We ran r2SCAN on Bi5 O12 Os2 in C2/m, monoclinic and found that its maximum local spin magnetic moment μ_spin within a sphere is 0.64 Bohr magnetons. We ran r2SCAN on Ba1 S8 V6 in R-3, rhombohedral and found that its maximum local spin magnetic moment μ_spin within a sphere is 1.58 Bohr magnetons. We ran r2SCAN on Cr1 Ir1 Pt1 in I4mm, tetragonal and found that its maximum local spin magnetic moment μ_spin within a sphere is 2.44 Bohr magnetons. We ran r²SCAN+U on F6 Mn1 V1 in P-1, triclinic and found that its maximum local spin magnetic moment μ_spin within a sphere is 4.21 Bohr magnetons. When Al1 Mn1 O8 W2 in P-1, triclinic is calculated with r²SCAN+U, the maximum local spin magnetic moment μ_spin within a sphere is 4.02 Bohr magnetons. We ran r²SCAN+U on K2 Np2 O7 Tl1 in P-1, triclinic and found that its maximum local spin magnetic moment μ_spin within a sphere is 1.65 Bohr magnetons. We ran r²SCAN+rVV10 on La1 Np1 S4 Tl2 in P2/m, monoclinic and found that its maximum local spin magnetic moment μ_spin within a sphere is 3.64 Bohr magnetons. We ran r2SCAN on Ga2 V1 Zr2 in P4/mbm, tetragonal and found that its maximum local spin magnetic moment μ_spin within a sphere is 2.28 Bohr magnetons and its energy change from the most favourable altermagnetic order to the most favourable competing order is -133 meV per magnetic atom.